{"formula": "C3 Lu2 W2", "sg": "#12", "xc": "SevenNet-l3i5 (machine-learned potential)", "volume of the unit cell (Z = 2) [Å³]": 197.8, "volume per atom [Å³]": 14.13}